DFT results

compound	space group	system	theory	intraband plasma frequency [eV]
GaPtO₂	R3̄m	-	r2SCAN+rVV10, from the optical spectrum	4.59
In₂Cd₂Ca₄Te	I4/mmm	wavelength: 800, thickness: 10	PBE, from the optical spectrum	4.33
Nb₅Sb₄	I4/m	-	r2SCAN, from the optical spectrum	2.79
InMg₂Sr	Cmcm	-	r2SCAN, from the optical spectrum	3.52
NiNbP	Pnma	-	r2SCAN, from the optical spectrum	2.29
SnPtLi₂	F4̄3m	wavelength: 633, thickness: 10	PBE, from the optical spectrum	7.05
Rh₃LuB₂	P6/mmm	wavelength: 633, thickness: 10	r2SCAN+rVV10, from the optical spectrum	4.93
In₂SbTe	P4/mmm	-	r2SCAN+rVV10, from the optical spectrum	6.02
Nb₉CsS₁₈	P6̄m2	wavelength: 555, thickness: 200	PBEsol, from the optical spectrum	1.50
Zn₃Cu₂Ca	P6/mmm	wavelength: 555, thickness: 10	PBEsol, from the optical spectrum	6.74
Ba4PtHg3	Im-3m	wavelength: 800, thickness: 10	PBEsol, from the optical spectrum	4.68
IrZr₂	I4/mcm	-	r2SCAN+rVV10, from the optical spectrum	3.46
PtMg₅Y	P4/mmm	wavelength: 633, thickness: 10	PBEsol, from the optical spectrum	4.42
palladium monogermanide	P2₁3	-	r2SCAN, from the optical spectrum	2.75
Al₂Pt₂Y	P4/nmm	-	r2SCAN, from the optical spectrum	4.16
SrAgBi2O6	Cmmm	-	r2SCAN, from the optical spectrum	2.32